| Crystal | Symmetry | Method | Result |
|---|---|---|---|
| NaTl$_3$Mn$_2$Br$_9$ (sodium thallium manganese bromide) | P$\bar{3}$m1, #164 | r2SCAN+U+rVV10 | abs(m$_{spin}$) on Mn (SOC) 4.28 μ_B; net μ$_{spin}$ (SOC) 9.01 μB per formula unit |
| CsTlO2 | R-3m | SevenNet-0 (machine-learned potential) | average volume per atom 19.1 Å³ per atom |